compound; symmetry; theory; nearest neighbours (Y–Zn) [Å]; nearest neighbours (Sc–Zn) [Å]
Y₃ScZn₄; No. 166; DFT-r2SCAN; 2.95; 2.99